First-principles data

DFT-r2SCAN gives the cesium silver bromide Cs2AgBr4 [I4/mmm, #139] a least plasma energy over polarisations of 0.37 eV, a share of sunlight that a flat surface absorbs of 76 %, a plasmonic quality −ε1/ε2 at 633 nm of 0.00, a reflectance at 633 nm of 7 % and a transmittance of daylight through a film 10 nm thick of 88 %.

DFT-PBEsol predicts that BeZnSeTe [R3m, #160] (uniaxially strained by +3% along [0001], zero transverse strain) has an energy relative to the unstrained cell of 7.065 meV/atom and a uniaxial stress, positive in tension of 3.657 GPa.

DFT-PBEsol gives NaCl-type lanthanum monoselenide a density of 6.634 g/cm³, a mean distance to the nearest neighbour of 3.010 Å, a lattice constant a of 6.020 Å and a mean distance from the Se site to its 6 nearest neighbours of 3.010 Å. In experiments on LaSe (Fm-3m), a = 6.06 Å (rock-salt).

DFT-r2SCAN predicts that ScAl2N3 [Cmc21] has a density of 3.39 g/cm³ and a cohesive energy of 5.96 eV/atom.

r2SCAN+rVV10 gives ordered Rb0.5K1.5PdC2 [P3m1, #156] a volume of 24.0 Å³ per atom.

DFT-PBEsol predicts that ZrTa2B6 [R-3m] has a volume of 9.3 Å³ per atom.

r2SCAN, from the optical spectrum gives intermetallic BaCuAu [P63/mmc, #194] (wavelength: 633, thickness: 10) a plasma energy of the free electrons of 4.07 eV.

r2SCAN+rVV10 gives praseodymium metaborate (PrB3O6) [C2/c, #15] a bulk modulus of 141 GPa.

PBEsol+DMFT at 600 K predicts that the lithium chromium chloride Li2CrCl4 [C2/m, #12] has a magnetic ions' share of the states at the poorer edge of the gap by DMFT, taken as 0 if there is no gap or a wide band sets it of 76 % and a mean lasting moment of the Cr atoms by DMFT of 3.9 μB.

DFT-r2SCAN gives TiCrH4 [I41/amd] a largest atomic moment of 2.35 μB, a magnetisation of 0.00 T, a size of the spin polarisation at Fermi level of 0.0 % and a lead of parallel spins over the best other order of -37 meV per magnetic atom.

r2SCAN+rVV10 gives the barium calcium arsenide Ba2CaAs2 [P3m1, #156] a magnetic moment of 0.00 μB per atom.

DFT-PBEsol gives normal spinel magnesium aluminate ((001)-plane biaxial strain: -1.5%) a computed smallest direct gap of 5.344 eV.